DFT results

| Compound | Space group | Case | Theory | Remark | Result |
|---|---|---|---|---|---|
| ScLiRb2H6 | Fm-3m, #225 | - | r2SCAN | - | formation enthalpy -0.4 eV atom⁻¹ |
| (H3O)CF3SO3 | P2_1/c, #14 | - | r2SCAN+rVV10 | - | energy above the ground-state hull 108 meV per atom; atomization energy per atom 4.02 eV atom⁻¹; density ρ 2.18 g/cm3 |
| CuPbBi | F-43m | - | HSE06 | - | lowest Γ-point phonon frequency excluding acoustic modes (imaginary reported as negative) 46.56 cm⁻¹ |
| LiCa3Ga3 | C2/m | - | PBEsol | - | formation enthalpy -0.4 eV atom⁻¹ |
| tetragonal silver tetraiodomercurate | - | - | r2SCAN+rVV10 | - | C11 24.5 GPa; C12 19.1 GPa; C13 17.3 GPa; C33 22.5 GPa; C44 7.7 GPa; C66 9.2 GPa |
| MgCu2SiSe3S | Cm, #8 | - | HSE06 | - | calculated band gap Eg 2.2 eV |
| ZnNi7Sb2As2 | I4/mmm, #139 | - | r2SCAN | - | L* 82; color coordinate a* 0.00; CIE 1976 b* coordinate 4; C* value in CIELAB color space 4 |
| GaMgCr4 | P4/nmm, #129 | - | LDA+SOC | not the ground state | average DOS within approximately ±0.4 eV of the Fermi level 1.056 states/eV per atom; largest single-site spin moment (m_max) 0.004 μ_B |
| praseodymium metaborate (PrB3O6) | C2/c, #15 | (10-1) surface plane, terminated by 2 O over B, from the bulk band edges | HSE06 | 4f levels left out | surface electron affinity χ 0.5 eV |
| LiAgAl2Te4 | I-4 | - | r2SCAN+rVV10 | - | shear modulus of elasticity 15.7 GPa; tensile modulus 41.7 GPa; Poisson's ratio 0.33; density ρ 4.72 g/cm3; bulk modulus B 39.8 GPa; universal anisotropic index 0.84 |
| Al2BiTe4 | P4/nnc, #126 | - | r2SCAN + spin-orbit coupling | - | spin splitting of the valence band 0.00 meV; spin-splitting coefficient αVB 0.00 eV Å; conduction-band spin splitting 0.00 meV; CB spin-splitting coefficient α 0.00 eV Å |
| AlZn2Au8 | C2/m, #12 | - | r2SCAN | - | plasma frequency 6.59 eV; Fermi velocity vF (rms) 10.1 ×10⁵ m/s; λ × ρ0 12.2 ×10⁻¹⁶ Ω m²; minimum plasma frequency 5.97 eV; maximum Drude plasma frequency 7.16 eV; ρλ along the most favorable axis 10.7 ×10⁻¹⁶ Ω m² |
| Ag2Mg2Ca | I4/mmm, #139 | - | LDA | without LO-TO splitting | highest-frequency Γ mode without LO–TO splitting 305 cm⁻¹ |
| ThLi2Cs2Se4 | C2/m, #12 | - | HSE06 | - | calculated min. direct gap 2.94 eV; calculated E_gap with SO coupling 2.74 eV; calculated minimum direct band gap with spin-orbit coupling 2.87 eV |
| SnIn10S14 | Pm, #6 | - | r2SCAN | - | avg. Bader charge (In) 1.25 e; avg. Bader charge (Sn) 1.10 e; avg. Bader charge (S) -0.97 e |
| AuInTe2 | I-42d | - | optB88-vdW | - | V/N 35 Å³ per atom |